Task: estimate the r2SCAN with spin-orbit coupling result for LaAuSb₂ in P4/nmm.
Answer: inversion energy by r2SCAN (negative if inverted) -1.94 eV